First-principles data

1. tetragonal Al1 Au1 Pd2 [P4/mmm]: LAK unit-cell volume (4 atoms) 64.70 Å³, volume per atom 16.18 Å³
2. trigonal Al1 In3 N3 P1 [P3m1]: MACE-MPA-0 (machine-learned potential) volume of the unit cell (Z = 1) 133.2 Å³, volume per atom 16.65 Å³
3. trigonal Al1 Lu1 O3 [P3m1]: PBEsol unit cell volume 57.04 Å³, number of formula units Z 1
4. cubic Al7 Sc1 [Fm3̄m]: PBEsol cell volume (Z = 4) 535.7 Å³
5. Aurivillius-phase Bi₂W₂O₉ [Pbcn]: r2SCAN unit cell volume 707.2 Å³, number of formula units Z 4
6. tetragonal Ir1 Rh2 Ta1 [P4/mmm]: PBEsol unit-cell volume 57.51 Å³, number of formula units Z 1
7. theta-Al2Cu [I4/mcm]: PET-OMAD-S (machine-learned potential) conventional cell volume 173.5 Å³, number of atoms in the cell 12, volume per atom 14.46 Å³
8. monoclinic In1 N4 Sc2 Y1 [P2/m]: PBEsol conventional cell volume 98.58 Å³, number of formula units Z 1, volume per atom 12.32 Å³